First-principles data

- MnLiNaI4 (I-4): PET-OMat-S (machine-learned potential) cell volume V 598.4 Å³, number of formula units Z 2
- cubic Laves phase GdNi2: PBEsol cell volume V 355.0 Å³, number of atoms in the cell 24, volume per atom 14.79 Å³
- Ti2AuLaO6 (P4/mmm): MACE-MPA-0 (machine-learned potential) cell volume V (10 atoms) 120.4 Å³, volume per atom 12.04 Å³
- Ca2PN3 (Cmc21): r2SCAN cell volume V 330.0 Å³, number of formula units Z 4, volume per atom 13.75 Å³
- WV (I41/amd): PBEsol cell volume V 230.4 Å³, number of atoms in the cell 16, volume per atom 14.40 Å³
- RuNiYGe2 (I-4m2): r2SCAN cell volume V (10 atoms) 166.9 Å³
- In2Sc2C (R-3m): optPBE-vdW cell volume V (hexagonal axes) 309.1 Å³, number of atoms in the cell 15
- TiCs2SiS5 (P-1): r2SCAN+rVV10 cell volume V (18 atoms) 578.9 Å³, volume per atom 32.16 Å³
- B1 LaP: LDA cell volume V 209.4 Å³, number of atoms in the cell 8, volume per atom 26.18 Å³
- BaSn3S4 (Cmmm): PBEsol cell volume V 413.4 Å³, number of atoms in the cell 16, volume per atom 25.84 Å³
- Sc4SbS2 (Cmcm): HISS cell volume V (28 atoms) 564.1 Å³
- GaMg2Si2N5 (P21): r2SCAN cell volume V 215.4 Å³, number of formula units Z 2
- Ga3AlIn4S4Se4 (Pm): MACE-MPA-0+D3(BJ) (machine-learned potential) cell volume V 414.4 Å³, number of formula units Z 1
- Zn3MgS2Se2 (P3m1): vdW-DF2 cell volume V 191.0 Å³, number of atoms in the cell 8
- Ga4Hg3Se9 (C2): r2SCAN+rVV10 cell volume V (32 atoms) 817.9 Å³
- Ga4AuAg2Sr (I4/mmm): PBEsol cell volume V (Z = 4) 652.8 Å³, volume per atom 20.40 Å³
- Sc2FeRu3C2P2 (Cm): PBEsol cell volume V (20 atoms) 260.4 Å³
- Al4InFe7 (P-3m1): HSE06 cell volume V (12 atoms) 164.6 Å³
- Ba3La3InO9 (R3): PBEsol cell volume V (hexagonal axes) 881.6 Å³, number of formula units Z 3
- HfNbC2 (R-3m): SevenNet-0 (machine-learned potential) cell volume V (hexagonal axes, Z = 3) 143.3 Å³
- PbAu2SiS4 (I222): PBEsol (remark: doubtful: it relaxed to a cell whose proportions differ from the given one's by over 8%) cell volume V 364.3 Å³, number of formula units Z 2, volume per atom 22.77 Å³
- PbO (P4/nmm): r2SCAN0 cell volume V 84.60 Å³, number of atoms in the cell 4, volume per atom 21.15 Å³
- Nb4Cr3Cu3 (P4/mmm): r2SCAN cell volume V (Z = 1) 154.4 Å³
- Bi2Ga4O9 (Pbam): revPBE+D3 cell volume V (Z = 2) 397.5 Å³